Computed values

[r²SCAN + SOC] CaZn7O8 [P3m1]: number density of carriers of each sign without doping at 900 K = 6.8e+15 cm^-3
[HSE06 + SOC] hexagonal molybdenum ditelluride [P6̄m2, No. 187]: number density of carriers of each sign without doping at 600 K = 2e+15 cm^-3, number density of carriers of each sign without doping at 900 K = 2e+17 cm^-3